Calculated properties

Sc3Ge2S (space group Immm, orthorhombic) was studied in r²SCAN, where its states at the Fermi level per eV per atom of its element (Sc 3d) equals 0.43, its states at the Fermi level per eV per atom of its element (Ge 4s) equals 0.005, its states at the Fermi level per eV per atom of its element (Ge 4p) equals 0.54 and its states at the Fermi level per eV per atom of its element (S 3p) equals 0.058.

Within HSE06, perovskite RbMnF3 (space group Pm-3m, cubic) is found to have a spin moment of Mn of 4.28 μB.

Ag2ScZr2S6 (space group P-31m) was studied in r²SCAN, where its permittivity at 633 nm (ε1) equals 11 and its permittivity at 633 nm (ε2) equals 2.5.

Within r²SCAN+rVV10, Cs3La2CeS6 (space group C2/m, monoclinic) is found to have a formation energy of -2.2 eV per atom.

Within r²SCAN, Zr4W3 (space group P6/mmm, hexagonal) is found to have a colour CIELAB (L*) of 83, a colour CIELAB (a*) of -1, a colour CIELAB (b*) of 1 and a colour CIELAB (C*) of 2.

Within LDA+U, Sn3ZnO4 (space group Amm2, orthorhombic) (-3% biaxial strain in the (001) plane) is found to have a calculated band gap of 0.4 eV.

Within r²SCAN, Ni2FeAl (space group Fm-3m, cubic) is found to have a shear modulus of 43 GPa.

KLa2RuO6 (space group C2/m) was studied in PBEsol (remark: not the ground state), where its formation energy equals -2.3 eV per atom.

Within r²SCAN, Zr6Zn23 (space group Fm-3m, cubic) is found to have an absorption of a small sphere in water (400 to 700 nm) of 12 μm²/μm³ and an absorption of a small sphere in water (700 to 1350 nm) of 4.1 μm²/μm³.

a (110)-oriented inverse perovskite Ba3PbO surface (space group Pm-3m, cubic) (a half layer of Ba termination above BaPbO) was studied in r²SCAN+rVV10, where its work function equals 1.8 eV.

a Zr5Si3/InGaAs2(110) Schottky junction was studied in r²SCAN, where its interface energy equals -0.114 J/m².

Within r²SCAN, InHfF6 (space group Fm-3m) is found to have an energy above hull of 166 meV/atom, a cohesive energy of 5.08 eV/atom, a density of 4.23 g/cm³ and a formation energy with spin-orbit coupling of -3.318 eV/atom.